Pb2Se5 (space group P1), interstitial K
functional: the study of a defect (r2SCAN+rVV10, against HSE06's band edges)
defect's formation energy in mid-gap, under the growth that favours it: 0.87 eV
interstitial's formation energy in mid-gap, from its element: -1.57 eV

MoSb2S (space group C2/m)
functional: DFT (r2SCAN)
mean interband ε2 from 800 to 2500 nm: 13

Bi3 Si1 Zr5 (space group P6_3/mcm, No. 193)
functional: DFT (r2SCAN)
interband ε2 (0.5 eV): 65
interband ε2 (0.75 eV): 46
interband ε2 (1 eV): 41
interband ε2 (1.25 eV): 44
interband ε2 (1.5 eV): 34
interband ε2 (2 eV): 18

Ge1 O8 P2 Yb1 (space group C2/c, No. 15)
functional: hybrid DFT (HSE06)
calculated least direct gap: 1.83 eV
calculated band gap with spin-orbit coupling: 1.21 eV
calculated least direct gap with spin-orbit coupling: 1.21 eV

KLiO2 (space group P63/mmc)
functional: DFT (r2SCAN)
density: 2.54 g/cm³
energy above competing phases: 87 meV/atom
cohesive energy: 3.34 eV/atom

O12 Rb3 U4 (space group Im-3m, No. 229)
functional: DFT (r2SCAN)
remark: the magnetic order is undecided
largest atomic moment: 0.71 μB
magnetisation: 0.00 T
size of the spin polarisation at Fermi level: 0.00 %
lead of parallel spins over the best other order: -9 meV per magnetic atom

Al7 Cu1 La2 (space group P-4m2, No. 115)
functional: DFT (r2SCAN)
interband ε2 (3 eV): 17
interband ε2 (5 eV): 7.5

Au1 Ga2 Hf1 (space group P4/mmm, No. 123)
functional: DFT (r2SCAN)
reflectance (450 nm): 54 %
reflectance (550 nm): 55 %
reflectance (633 nm): 54 %
reflectance (650 nm): 53 %

CoAsO4 (space group I41md)
functional: r2SCAN+U
density: 6.12 g/cm³

KEuPdO3 (space group C2/m)
functional: DFT (r2SCAN)
mean electron effective mass: 15.00 m_e

Cu2 Mo5 Ru1 (space group P-6m2, No. 187)
functional: PET-OMat-S (machine-learned potential)
lowest optical phonon at the zone centre (negative if imaginary): -48.03 cm⁻¹

Ag1 Au3 Mg2 (space group C2/m, No. 12)
functional: DFT (r2SCAN)
states at Fermi level with spin-orbit coupling: 0.25 per eV per atom

Mo1 Zr1 (space group P4/nmm, No. 129)
functional: DFT (r2SCAN)
mean interband ε2 from 800 to 2500 nm: 49

Al1 Ga1 Mg1 Se3 Te1 (space group P1, No. 1)
functional: r2SCAN and r2SCAN+rVV10
remark: signs depend on the cell's orientation
Pockels coefficient (r31): 0.69 pm/V
Pockels coefficient (r32): -0.66 pm/V
Pockels coefficient (r43): -0.61 pm/V
Pockels coefficient (r42): 0.44 pm/V
Pockels coefficient (r33): 0.41 pm/V
Pockels coefficient (r13): -0.40 pm/V

Al3 La2 Zn2 (space group C2/m, No. 12)
functional: DFT (r2SCAN)
elastic constant (C46): -10.5 GPa

Ge13Sb6Te81 glass
functional: r2SCAN with HSE06's shift
remark: a learned potential made the glass; this method failed a lab check: Tauc gap, between like materials
calculated Tauc gap: 0.520 eV

Al1 Au4 Cu1 Zn2 (space group R-3m, No. 166)
functional: DFT (r2SCAN)
states at Fermi level with spin-orbit coupling: 0.25 per eV per atom

Ge1 Mg1 O4 Zn1 (space group P4_122, No. 91), at 300 K
functional: DFT (r2SCAN)
cubic forces at classical thermal displacements percent of harmonic: 15
four phonon percent of heat carrying phonons scattering: 4
tunnelling percent of conductivity: 5

Fe2 Te2 Y5(001) (space group Cmcm, No. 63), Te-terminated, with Y beneath
functional: r2SCAN+rVV10
tensile surface stress averaged over directions: 0.2 N/m

c-silicon, nitrogen at a substitutional site next to selenium at a substitutional site
functional: hybrid DFT (HSE06)
remark: shallow levels aren't counted
highest stable charge: 1 e
lowest stable charge: 0 e

Ag2 La2 O2 S1 Se1 (space group P4mm, No. 99)
functional: r2SCAN+SOC
undoped Seebeck coefficient (900 K): -431 μV/K

NiCu7Zn4 (space group P-1), neutral Cu vacancy (next to 6 Cu and 6 Zn), 24-atom cell
functional: DFT (r2SCAN)
density of states within about 0.4 eV of the Fermi level: 0.328 states/eV per atom

In2 S5 Te1 (space group P1, No. 1)
functional: r2SCAN+rVV10
formation energy: -0.37 eV/atom

SnS2 (tin(IV) sulfide) (space group R-3m, No. 166), at 300 K
functional: r2SCAN+rVV10
median speed (heat carriers along the worst direction): 1.4 km/s
median lifetime (heat carriers along the worst direction): 52 ps

P-3m1 Sb2Te(0001) on R-3m Ba2NF(10-11)
functional: r2SCAN+rVV10
shortest distance across: 3.50 Å
interface dipole: 2.26 eV

Ag3 Al4 Ba2 In1 (space group P-4m2, No. 115)
functional: DFT (r2SCAN)
field gradient Vzz (Ba): 3.67 ×10²¹ V/m²
field gradient's asymmetry (Ba): 0.50
quadrupole coupling size (Ba): 20.9 MHz
highest NQR line (Ba): 10.9 MHz
field gradient Vzz (In): -7.70 ×10²¹ V/m²
field gradient's asymmetry (In): 0.00

Cl8 Cr1 Cs1 Ge2 (space group P-3, No. 147)
functional: r2SCAN+U+rVV10
electron mass (in the ab plane): 2.4 m_e

Li1 O6 Ru1 Si2 (space group R3, No. 146)
functional: SOGGA
density of states within about 0.2 eV of the Fermi level: 0.499 states/eV per atom
spin polarisation near the Fermi level: -97.00 %
largest spin moment on one atom: 0.758 μB

Fe2 Os1 P8 Ru1 (space group C2/m, No. 12), +2% uniaxial strain along [001], other dimensions held
functional: DFT (PBEsol)
remark: without LO-TO splitting
highest zone-center phonon frequency: 494 cm-1

K1 Po4 Te3 (space group Pm-3m, No. 221)
functional: DFT (PBEsol)
density: 7.57 g/cm³
energy above competing phases: 48 meV/atom
states at Fermi level: 0.48 per eV per atom

M'-type thulium tantalate, at 600 K
functional: DFT (r2SCAN)
frequency below which heat is carried (50%): 70 cm-1
frequency below which heat is carried (90%): 427 cm-1

Au1 La1 Sn1 (space group P6_3mc, No. 186)
functional: DFT (r2SCAN)
net magnetic moment: 0.00 μB/atom